First-principles data

Task: estimate the HSE06 result for Cs2SnI5Cl (space group I4mm, no. 107).
Answer: computed band-gap energy 1.01 eV

Task: estimate the r2SCAN result for Hf2FeRu (space group P4/mmm).
Answer: largest sphere-integrated spin magnetic moment 1.17 μ_B

Task: estimate the r2SCAN result for BaAuIn4 (space group Cmcm).
Answer: number of 5p electrons per indium atom in filled states 2.1 and centroid of the occupied In 5p PDOS (EF = 0) -2.90 eV

Q: What does r2SCAN+rVV10 give for BaSr4O5 (space group R-3m, no. 166)?
A: The volume is 17.7 A^3/atom.

Q: What does r2SCAN+rVV10 give for Li3La2PuSe6 (space group C2/m, no. 12)?
A: The Pu local moment is 4.81 μ_B.

Task: estimate the r2SCAN result for W5Cr (space group Cmmm, no. 65).
Answer: interband part of Im ε(ω) at a photon energy of 3 eV 21 and interband part of Im ε(ω) at a photon energy of 5 eV 22

Q: What does r2SCAN give for a Zr0.8Lu0.2O1.9/GaN gate stack (remark: a learned potential made the glass)?
A: The insulator density is 6.035 g cm⁻³ and the optical permittivity of the dielectric is 4.330.

Q: What does r2SCAN give for SrPt2In2 (space group C2/m, no. 12)?
A: The density of states at the Fermi level is 0.36 per eV per atom.